* WZr2B2 [P4/mbm]: DFT (r2SCAN) density 9.35 g/cm³, energy above competing phases 137 meV/atom, cohesive energy 6.89 eV/atom, states at Fermi level 0.47 per eV per atom
* V2NbTe6 [C2/m]: r2SCAN+rVV10 density 6.61 g/cm³
* Pb3CdS4 [Pm-3m]: DFT (r2SCAN) density 7.115 g/cm³, mean distance to the nearest neighbour 2.930 Å, lattice constant a 5.860 Å, mean distance from Pb to its 6 nearest neighbours 2.930 Å, mean distance from Cd to its 6 nearest neighbours 2.930 Å
* Fe2Ni3Zn [Cmmm]: DFT (r2SCAN) density 8.48 g/cm³, energy above competing phases 66 meV/atom, cohesive energy 4.22 eV/atom, states at Fermi level 0.49 per eV per atom
* K2OsO2Cl4 [I4/mmm]: DFT (r2SCAN) density 3.44 g/cm³ [observed: density = 3.42 g/cm³]
* AlSr3O [P4/mmm]: DFT (r2SCAN) density 3.68 g/cm³, energy above competing phases 21 meV/atom, cohesive energy 3.64 eV/atom, states at Fermi level 0.38 per eV per atom
* FeYBa2O5 [P21/c]: r2SCAN+U density 5.51 g/cm³, energy above competing phases -6 meV/atom
* La3Al2O7 [I4/mmm]: DFT (r2SCAN) density 6.73 g/cm³, energy above competing phases 63 meV/atom, cohesive energy 6.72 eV/atom, states at Fermi level 0.19 per eV per atom
* zinc-blende InP [F-43m]: r2SCAN+rVV10 density 4.75 g/cm³, energy above competing phases -251 meV/atom, cohesive energy 3.45 eV/atom [observed: density = 4.8 g/cm³ (given as specific gravity), cohesive energy = 157.4 kcal/mol (sphalerite, heat of atomization from formation and evaporation heats)]
* WNb6Si [Pm-3]: DFT (r2SCAN) density 9.310 g/cm³, mean distance to the nearest neighbour 2.633 Å, lattice constant a 5.158 Å, mean distance from the Nb site to its 14 nearest neighbours 2.997 Å
* YTlS2 [P63/mmc]: DFT (r2SCAN) density 5.66 g/cm³, energy above competing phases -34 meV/atom, cohesive energy 4.75 eV/atom
* Zr2Se2S [C2/m]: r2SCAN+rVV10 density 5.64 g/cm³, energy above competing phases 17 meV/atom, cohesive energy 5.78 eV/atom, states at Fermi level 0.49 per eV per atom
* Zr2MnMgO5N [P31m]: r2SCAN+U density 5.13 g/cm³
* melt-quenched amorphous Fe–Co–Cr–B (39 at.% Fe, 31 at.% Co, 10 at.% Cr and 20 at.% B): DFT (r2SCAN) (remark: a learned potential made the glass) density 7.58 g/cm³
* SnBiTe [P-3m1]: r2SCAN+rVV10 density 7.36 g/cm³, energy above competing phases 41 meV/atom, cohesive energy 2.99 eV/atom, states at Fermi level 0.04 per eV per atom
* Sr3SnO4 [Pbcm]: DFT (r2SCAN) density 5.36 g/cm³, energy above competing phases 72 meV/atom, cohesive energy 5.07 eV/atom
* Nb3N [P-6m2]: DFT (r2SCAN) density 8.136 g/cm³, mean distance to the nearest neighbour 2.395 Å, lattice constant a 2.926 Å, lattice constant c 8.055 Å, mean distance from the Nb site to its first shell of neighbours 2.746 Å
* glassy Ge–As–Te–Se (22 at.% Ge, 38 at.% As, 11.6 at.% Te and 28.4 at.% Se): a learned potential density 4.608 g/cm³, number density 33.980 atoms/nm³, mean coordination 2.850
* Mn2CoPo3 [P63/mcm]: DFT (r2SCAN) density 8.89 g/cm³, energy above competing phases 147 meV/atom, cohesive energy 3.02 eV/atom, states at Fermi level 0.40 per eV per atom
* Al2Mg5Sr [Immm]: DFT (r2SCAN) density 2.18 g/cm³, energy above competing phases 34 meV/atom, cohesive energy 2.28 eV/atom, states at Fermi level 0.36 per eV per atom
* CuBaK [P-3m1]: DFT (r2SCAN) density 2.77 g/cm³, energy above competing phases 8 meV/atom, cohesive energy 2.28 eV/atom, states at Fermi level 0.72 per eV per atom
* ScAgSCl2 [P21/m]: DFT (r2SCAN) density 3.55 g/cm³, energy above competing phases 52 meV/atom, cohesive energy 4.15 eV/atom
* glassy B-Al-Mg-Si-O-N (cation ratio B:Al:Mg:Si = 54:28:13:5, N/(N+O) = 0.25): r2SCAN+rVV10 (remark: a learned potential made the glass) density 2.524 g/cm³, Young's modulus 86.979 GPa, mean coordination of the cations 3.687, mean bond length 1.674 Å, formation energy -2.316 eV/atom
* OsNbSb [F-43m]: DFT (r2SCAN) density 11.28 g/cm³, energy above competing phases -140 meV/atom, cohesive energy 6.09 eV/atom